Computed values

PET-OMAD-S+D3(BJ) (machine-learned potential) run on CdMg₃O₄ (space group Amm2) finished: volume of the unit cell = 211.5 Å³, number of formula units Z = 2